r2SCAN+U gives triclinic CrCuNi2O6 [P1] a density of 5.14 g/cm³, an energy above competing phases of 41 meV/atom and a states at Fermi level of 0.08 per eV per atom. DFT-r2SCAN predicts that B-type lutetium oxide (NSP calculation) has a density of 10.29 g/cm³ and a cohesive energy of 7.25 eV/atom. In experiments on Lu2O3 (cubic, Ia-3), the density is 9.423 g/cm³ (theoretical density). r2SCAN+rVV10 predicts that alpha-MoSi2 [I4/mmm] has a density of 6.33 g/cm³, an energy above competing phases of -158 meV/atom, a cohesive energy of 5.71 eV/atom and a states at Fermi level of 0.07 per eV per atom. Experiment gives it a density of 6.3 g/cm³ (theoretical (full) density). r2SCAN+rVV10 predicts that a-La2O3-Al2O3 (molar ratio 88:12) (remark: a learned potential made the glass) has a density of 6.00 g/cm³. DFT-r2SCAN predicts that NbNiPd [I4mm] has a density of 9.855 g/cm³, a mean distance to the nearest neighbour of 2.627 Å, a lattice constant a of 3.247 Å, a lattice constant c of 8.247 Å and a mean distance from the Ni site to its 9 nearest neighbours of 2.660 Å. r2SCAN+rVV10 predicts that tetragonal Cs2NbRbTe4 [I-42m] (remark: elastically unstable) has a density of 4.40 g/cm³. r2SCAN+rVV10 predicts that Ho6CoTe2 [P-62m] has a density of 9.47 g/cm³. r2SCAN+rVV10 predicts that rhombohedral Al2HfSe5 [R3m] has a density of 5.46 g/cm³, an energy above competing phases of 17 meV/atom, a cohesive energy of 4.65 eV/atom and a states at Fermi level of 0.04 per eV per atom. DFT-r2SCAN predicts that Ti3N2Cl2 [R-3m] has a density of 4.12 g/cm³, an energy above competing phases of 78 meV/atom, a cohesive energy of 5.57 eV/atom and a states at Fermi level of 0.36 per eV per atom. DFT-r2SCAN predicts that Fe71W15B14 metallic glass (at.%) (remark: a learned potential made the glass) has a density of 9.82 g/cm³. r2SCAN+rVV10 predicts that a-Ta2O5–PbO–TiO2 (33.3 mol% Ta2O5, 33.3 mol% PbO, 33.3 mol% TiO2) (remark: a learned potential made the glass) has a density of 6.991 g/cm³, a Young's modulus of 66.0 GPa, a mean coordination of the cations of 5.68, a mean bond length of 2.104 Å and a formation energy of -2.82 eV/atom. DFT-r2SCAN gives Mg2Rh2O5 [Pbam] a density of 6.19 g/cm³ and a cohesive energy of 4.95 eV/atom.